Computed values

formula  symmetry  theory  remark  formation energy [eV/atom]
YCo5  P6/mmm  MACE-MPA-0 (machine-learned potential)  -  -0.10
Ba2In2P2O  I4/mmm  PBEsol  -  -0.89
FrCoTiOF5  Imma  r2SCAN+U  -  -3.07
Cs3Tl2InO6  C2/m  PBEsol  -  -1.17
In2S2Se  I4_1md  r2SCAN  doubtful: it includes the strain energy of another functional's geometry  -0.72
Zn2Ga2O5  P-1  r2SCAN  -  -1.87
Ir2CuSn  Fm-3m  r2SCAN  -  -0.03
Sc4Sb3  I-43d  r2SCAN  -  -1.02